DFT results

r²SCAN+rVV10 predicts that NaSrAs (space group P-62m) has a vibrational entropy at 50 K of 12.9 J/(mol K), a vibrational entropy at 100 K of 42.0 J/(mol K), a vibrational entropy at 200 K of 85.5 J/(mol K), a vibrational entropy at 298 K of 113.7 J/(mol K), a vibrational entropy at 600 K of 165.0 J/(mol K) and a vibrational entropy at 1000 K of 203.1 J/(mol K).
r2SCAN predicts that ordered ZnSe0.5S0.5 (space group P-4m2) has a vibrational entropy at 50 K of 7.4 J/(mol K), a vibrational entropy at 100 K of 22.2 J/(mol K), a vibrational entropy at 200 K of 47.4 J/(mol K), a vibrational entropy at 298 K of 65.2 J/(mol K), a vibrational entropy at 600 K of 98.8 J/(mol K) and a vibrational entropy at 1000 K of 123.8 J/(mol K).
r2SCAN predicts that ZnBe3O4 (space group I-42m) has a heat capacity at constant volume (50 K) of 6.4 J/(mol K), a heat capacity at constant volume (100 K) of 25.6 J/(mol K), a heat capacity at constant volume (200 K) of 76.0 J/(mol K), a heat capacity at constant volume (298 K) of 118.4 J/(mol K), a heat capacity at constant volume (600 K) of 172.0 J/(mol K) and a heat capacity at constant volume (1000 K) of 188.8 J/(mol K).
r2SCAN gives Fe2AuO (space group Ima2) a distance to the convex hull of 236 meV/atom, a cohesive energy per atom of 4.38 eV atom⁻¹, a DOS at the Fermi level of 0.34 per eV per atom, a bare Sommerfeld coefficient of 3.24 mJ/(mol K²), a crystallographic density Dx of 10.07 g/cc and a DFT+SOC formation energy of -0.485 eV atom⁻¹.
r²SCAN+rVV10 predicts that amorphous Al30Mg28Si27Zr15 oxynitride with 50% N (remark: a learned potential made the glass) has a vibrational entropy at 300 K of 1.71 k_B per atom and a zero-point energy of 88.9 meV/atom.
r²SCAN+U predicts that YBiNi2O6 (space group R3) has a vibrational entropy at 50 K of 11 J/(mol K), a vibrational entropy at 100 K of 46 J/(mol K), a vibrational entropy at 200 K of 128 J/(mol K), a vibrational entropy at 298 K of 200 J/(mol K), a vibrational entropy at 600 K of 354 J/(mol K) and a vibrational entropy at 1000 K of 476 J/(mol K).
PBEsol gives MgBeSi2As4 (space group I-4) a mean linear thermal expansivity at 300 K of 4.308 10⁻⁶/K, a macroscopic Grüneisen parameter at 300 K of 0.544, an isobaric heat capacity at 300 K of 172.48 J/(mol K) and an entropy S at T = 298.15 K of 213.44 J/(mol K).
r2SCAN predicts that Y2ScMgO (space group P4/mmm) has a distance to the convex hull of 35 meV/atom, a cohesive energy per atom of 4.66 eV atom⁻¹, a DOS at the Fermi level of 0.76 per eV per atom, a bare Sommerfeld coefficient of 8.95 mJ/(mol K²) and a crystallographic density Dx of 4.15 g/cc.